PET-OMat-S (machine-learned potential) run on AgIn (P-6m2) finished: cell volume = 42.94 Å³, number of formula units Z = 1
PBEsol run on Ba2BN2I (R-3m) finished: cell volume V (hexagonal axes, 18 atoms) = 471.5 Å³, volume per atom = 26.19 Å³